DFT results

crystal, functional, remark, result
Cu3NbSe4 (110) [P-43m] covered by CdTe (110) [F-43m], r2SCAN+rVV10, -, work of separation 0.533 J/m^2; shortest nearest-neighbor distance across the interface 2.46 Å; interfacial dipole shift 0.212 eV
Pm-3m TaIr3(100) on Fm-3m SrO(100), r2SCAN+rVV10, this method failed a lab check: work of separation, work of separation 1.42 J/m^2
P6/mmm TaB2(0001) on P-6m2 InSe(0001), r2SCAN+rVV10, this method failed a lab check: work of separation, work of separation 1.86 J/m^2
LiF (100) [Fm-3m] covered by CdS (110) [F-43m], r2SCAN+rVV10, -, work of separation 0.244 J/m^2; shortest nearest-neighbor distance across the interface 2.50 Å; interfacial dipole shift 0.959 eV
AlInP2 (100) [P-4m2] [zincblende (110)] covered by MoO2 (10-1) [P2_1/c], r2SCAN+rVV10, this method failed a lab check: work of separation, work of separation 1.35 J/m^2
PbBr2 (100) [Pnma] covered by TiN (100) [Fm-3m], r2SCAN+rVV10, this method failed a lab check: work of separation, work of separation 0.694 J/m^2
BaO2 (001) [I4/mmm] covered by NbAu2 (11-20) [P6/mmm], r2SCAN+rVV10, this method failed a lab check: work of separation, work of separation 3.11 J/m^2
Ba3V2O8 (0001) [R-3m] covered by Li2O (111) [Fm-3m], r2SCAN+rVV10, -, work of separation 0.863 J/m^2; shortest nearest-neighbor distance across the interface 1.89 Å; interfacial dipole shift 1.50 eV
Pm-3m TiRe(111) on P42/n Ag4SiO4(101), r2SCAN+rVV10, this method failed a lab check: work of separation, work of separation 3.89 J/m^2
BaZrO3 (110) [Pm-3m] covered by PbTiO3 (100) [P4mm], r2SCAN+rVV10, -, work of separation 2.10 J/m^2; shortest nearest-neighbor distance across the interface 1.84 Å; interfacial dipole shift -0.28 eV
I-42d AgAlTe2(101) on P63/mmc MoTe2(0001), r2SCAN+rVV10, -, work of separation 0.214 J/m^2; shortest nearest-neighbor distance across the interface 3.10 Å; interfacial dipole shift 0.200 eV
CaF2 (110) covered by Sr (111), r2SCAN+rVV10, this method failed a lab check: a work of adhesion's change between two substrates, work of separation 0.630 J/m^2; work of adhesion (capped at twice the metal surface energy) 0.634 J/m^2; Young's contact angle 61.6 deg